First-principles data

Crystal & Space group & Functional & Largest longitudinal e [C/m²] & Largest longitudinal d [pC/N] & Largest shear d [pC/N] & Size of hydrostatic d [pC/N] & Largest longitudinal g [mV m/N] & Largest thickness coupling k2 [%] \\
\hline
Cu3NbS2Se2 & Cmm2 & r2SCAN meta-GGA & 0.15 & 3.5 & 6.4 & 0.7 & 57.3 & 0.6 \\
MgO8Zn7 & P3m1 & r2SCAN meta-GGA & 1.31 & 12.4 & 17.0 & 0.4 & 119 & 9.1 \\